Calculated properties

CsCl-type RhIn (space group Pm-3m) by r2SCAN meta-GGA -> ΔEf -0.52 eV per atom
monoclinic Ba₂ZnO₂Cl₂ (space group C2/m, monoclinic), neutral O vacancy (VO), 28-atom host supercell by EV93 -> calculated widest band gap in the vicinity of the Fermi level 2.823 eV, calculated energy gap between occupied and unoccupied states 2.823 eV
tetragonal Sn₅PSe₄ (space group I4/mmm, tetragonal) by r2SCAN+rVV10 -> dNN(Sn–P) 2.75 angstrom, dNN(Sn–Se) 2.92 angstrom
cubic Li₂O (space group Fm3̄m, cubic), substitutional Mn impurity at the Li site (MnLi), on 1 of 32 sublattice sites by DFT (PBEsol) -> substitutional energy 4.71 eV
delta-WO₃, hole carriers by r2SCAN + spin-orbit coupling -> thermoelectric power at 300 K and a carrier density of 1e+18 cm⁻³ 727 μV K⁻¹, thermoelectric power at 300 K and a carrier density of 1e+19 cm⁻³ 529 μV K⁻¹, thermoelectric power at 300 K and a carrier density of 1e+20 cm⁻³ 332 μV K⁻¹, thermoelectric power at 300 K and a carrier density of 1e+21 cm⁻³ 148 μV K⁻¹
tetragonal NdScSb (space group I4/mmm, tetragonal), 121Sb Mössbauer parameters by r2SCAN+rVV10 -> δIS (Sb, rel. to InSb) 1.85 mm/s, quadrupole coupling eQV_zz at the Sb site -0.17 mm/s, main component Vzz of the EFG tensor at Sb 0.39 ×10²¹ V/m², EFG asymmetry parameter η at the Sb site 0.00
rhombohedral Bi₂Se₂S (space group R3̄m, rhombohedral) by r2SCAN+rVV10 -> stiffness coefficient c11 90.4 GPa, stiffness coefficient c12 24.8 GPa, stiffness coefficient c13 18.9 GPa, stiffness coefficient c33 35.6 GPa, stiffness coefficient c44 17.0 GPa, stiffness coefficient c14 -8.8 GPa
trigonal AgScSe₂ (space group P3̄m1, trigonal), (101̄2)-oriented surface by r2SCAN meta-GGA -> surface ionization potential (IP) 5.72 eV
trigonal LaPrGeCl₂ (space group P3m1, trigonal) by r2SCAN+rVV10 (remark: 4f levels left out) -> energy above the ground-state hull 18 meV/atom, ρ 4.85 g/cm3
YSi3N5 (space group P212121) by HSE06 hybrid DFT -> electronic contribution to the dielectric constant 4.64, real part of the refractive index 2.15, birefringence 0.011, optical reflectivity at photon energies below Eg 0.134, high-frequency polarizability α∞ 13.3 Å³ per formula unit
HfO2 (space group Pbca) by r2SCAN meta-GGA -> centre of the most intense infrared absorption band 360 cm⁻¹, infrared intensity IIR of the strongest IR-active phonon 682 km/mol, total IR intensity 3131 km/mol, wavenumber of the highest-lying longitudinal polar phonon 797 cm⁻¹
rhombohedral Y₂Ag₁₅Zn₂ (space group R3̄m, rhombohedral) by r2SCAN meta-GGA -> calculated bandgap 0.00 eV